Simulation summary

According to r2SCAN, tetragonal MgLa₂O₂Se₂ (space group P4̄m2) has a mean atoms-in-molecules (AIM) charge on La of 2.05 e, a mean atoms-in-molecules (AIM) charge on Mg of 1.64 e, a mean atoms-in-molecules (AIM) charge on O of -1.34 e and a mean atoms-in-molecules (AIM) charge on Se of -1.53 e.
At the r2SCAN level, tetragonal Al₄Zn₃PdY₂ (space group P4̄m2) shows a N(E_F) of 0.39 per eV per atom.